Simulation summary

ordered Li₂Te₀.₇₅S₀.₂₅ in Pm3̄m by PET-OMat-S (machine-learned potential) -> shear modulus (Hill average) 18.80 GPa, Young's modulus (Hill average) 46.64 GPa, highest zone-centre vibration of the computed cell 411.1 cm⁻¹, energy of mixing from Li2S and Li2Te in the Fm-3m structure 27.18 meV/atom, Poisson's ratio (Hill average) 0.241, longitudinal speed of sound in a polycrystal 4.213 km/s
COTe in R3m by vdW-DF3-opt1 -> shear modulus (Hill average) 5.04 GPa, Young's modulus (Hill average) 12.51 GPa, elastic constant C11 12.01 GPa, elastic constant C12 4.20 GPa, elastic constant C13 2.16 GPa
AuPO₄ in C2/c by DFT-PBEsol -> shear modulus (Hill average) 16.47 GPa, Young's modulus (Hill average) 41.66 GPa, Poisson's ratio (Hill average) 0.265, longitudinal speed of sound in a polycrystal 3.035 km/s, transverse speed of sound in a polycrystal 1.716 km/s
SnGe2SiTe5S3 in P1 by MACE-MPA-0+D3(BJ) (machine-learned potential) -> shear modulus (Hill average) 12.15 GPa, Young's modulus (Hill average) 31.77 GPa, highest zone-centre vibration of the computed cell 447.4 cm⁻¹, energy of mixing from SnGe2SiTe8 and SnGe2SiS8 in the P-4 structure 8.790 meV/atom, Poisson's ratio (Hill average) 0.308, longitudinal speed of sound in a polycrystal 3.008 km/s